DFT results

| Formula | Symmetry | Method | Remark | ΔHf [eV/atom] |
|---|---|---|---|---|
| Rb6Au2I3Br | C2/m | r²SCAN+rVV10 | - | -1.23 |
| monoclinic TaTi₂W₃Al₂ | No. 5 | AM05 | doubtful: it includes the strain energy of another functional's geometry | -0.12 |